Calculated properties

1. MgCuRb2Cl5 [Cmc21]: HSE06 theoretical Eg^dir 3.88 eV, theoretical SOC-corrected band gap 3.83 eV
2. CrCoF7 [C2/m]: r2SCAN+U+rVV10 theoretical Eg^dir 1.06 eV